Computed values

1. La2Pt3CuSb4 (P-4m2), 121Sb Mössbauer spectrum: r2SCAN meta-GGA mean isomer shift δ with respect to InSb 0.92 mm/s
2. KAu(IO3)4 (C2), Cl_{O}, 4c (0.12, 0.82, 0.4): r2SCAN with HSE06 band edges no. of unpaired e⁻ (charge +1) 0.00, no. of unpaired e⁻ (charge 0) 1, no. of unpaired e⁻ (charge -1) 0.00
3. Hf4TaZn3 (P4/mmm): r2SCAN meta-GGA plasma frequency 3.27 eV, Fermi velocity vF (rms) 3.39 ×10⁵ m/s, ρλ 17.3 ×10⁻¹⁶ Ω m², lowest free-carrier plasma energy 1.24 eV, highest plasma frequency ωp in any direction 3.91 eV, resistivity–mean free path product along the best axis 12.3 ×10⁻¹⁶ Ω m²
4. YRuPtGe2 (I-4m2): r2SCAN meta-GGA shear modulus of elasticity 76.2 GPa, Young's modulus 196 GPa, negative ratio of transverse to axial strain 0.28, density ρ 9.95 g/cm^3, incompressibility K 150 GPa, universal anisotropy index (5G_V/GR + KV/KR − 6) 0.16